We ran PBEsol on WPt2Se4STe (space group Cm) and found that its volume of the unit cell (Z = 2) is 369.5 Å³.
When HfSnPt2S8 (space group C2/m) is calculated with r2SCAN, the volume of the unit cell (Z = 2) is 521.5 Å³ and the volume per atom is 21.73 Å³.
When Na4Si3B3O12Cl (space group P-43n) is calculated with r2SCAN+rVV10, the unit-cell volume is 569.5 Å³ and the number of atoms in the cell is 46.
We ran r2SCAN on intermetallic GdTl2 (space group Cmmm) and found that its unit cell volume (12 atoms) is 326.2 Å³.
We ran AM05 on niobium tantalum vanadium germanide (Nb2TaVGe2) (space group Immm) and found that its cell volume (12 atoms) is 191.3 Å³.
When molybdenum zirconium nitride (MoZrN2) (space group P-6m2) is calculated with LDA, the unit cell volume (4 atoms) is 42.01 Å³.
We ran OFR2 on intermetallic Y3IrCu2Al3 (space group P-62m) and found that its volume of the conventional unit cell is 170.3 Å³ and its number of atoms in the cell is 9.
We ran PET-OMAD-S+D3(BJ) (machine-learned potential) on Ag2HfBr5Cl (space group Cm) and found that its volume of the unit cell is 462.2 Å³ and its number of atoms in the cell is 18.